formula	space group	case	theory	remark	defect formation energy [eV]
Na2RuF6	P-31m, #162	neutral ruthenium on the sodium site, relative to the pure elements, supercell of 27 atoms	BEEF-vdW	doubtful: it includes the strain energy of another functional's geometry	4.94
BaAgF5	P-1, #2	neutral fluorine vacancy (site 3 of 5), relative to the pure elements, supercell of 28 atoms	r2SCAN	doubtful: a label or description may not fit the structure that was computed	1.81
GeSiC3	Cm, #8	neutral germanium on the silicon site, relative to the pure elements, supercell of 50 atoms	HSE06	doubtful: it includes the strain energy of another functional's geometry	1.40
AuCu4	Immm	neutral Cu vacancy (next to 1 Au and 11 Cu), 35-atom cell, Cu-rich	PET-OMAD-S (machine-learned potential)	-	1.19